orthorhombic Li₄MnB₂O₆ (space group Pnnm)
functional: r²SCAN+U
effective mass of electrons along the crystallographic c axis: 0.43 m_e
effective mass of electrons along the crystallographic b axis: 0.77 m_e
m_e* along a: 0.82 m_e

monoclinic C₄H₆O₇Sr (space group P2₁)
functional: r²SCAN+rVV10 and r²SCAN
electron Fröhlich coupling constant: 10.4
dimensionless Fröhlich hole–phonon coupling constant: 8.56
effective LO phonon energy ħω_LO: 47 meV

hexagonal MgCsCl₃ (space group P6₃/mmc)
functional: r²SCAN+rVV10 shifted to the HSE06 gap
direct optical absorption onset E_onset at 1 μm⁻¹: 7.05 eV
computed E_onset − E_g: 0.24 eV
direct optical absorption onset E_onset at 10 μm⁻¹: 7.79 eV
linear absorption coefficient (direct transitions, 589 nm): 0.00 per μm
photovoltaic efficiency limit of a 0.5 μm film from direct optical transitions: 0.0 %

interface between Au (111) and YVO₄ (110)
functional: r²SCAN+rVV10 with HSE06 band edges
Schottky barrier height for electrons: 0.74 eV

cubic PbSe (100)/tetragonal Ca₄As₂O (001) heterostructure
functional: r²SCAN+rVV10 with HSE06 band edges
valence band lineup (PbSe measured from Ca₄As₂O): 0.67 eV

rhombohedral SmNa₂RbI₆ (space group R3)
functional: r2SCAN
slope of the VB edge energy vs. temperature at T = 300 K in a fixed cell: 1.07 meV/K
VBM ZPR (fixed lattice): 143 meV
phonon-induced shift of the valence band top at T = 300 K in a fixed cell: 406 meV

BaPdP (space group P21/c)
functional: r²SCAN+rVV10 shifted to the HSE06 gap
refractive index n for 589 nm light polarised at 5° to the c axis: 2.09
refractive index along the b axis at 589 nm: 2.63
refractive index (589 nm, nearly ⊥ bc plane): 3.43

orthorhombic InNd₃S₆ (space group Pnnm)
functional: r2SCAN
formation energy per atom: -2.00 eV per atom